Hf2TiSe6 (space group C2/m) by rVV10 -> density of states N(E) averaged over approximately E_F ± 0.4 eV 0.249 states/eV per atom, ω_max(Γ) of the simulation cell 242.9 cm^-1
RbAgF3 (space group I4/mcm) by GGA-PBEsol -> density of states N(E) averaged over approximately E_F ± 0.4 eV 0.265 states/eV per atom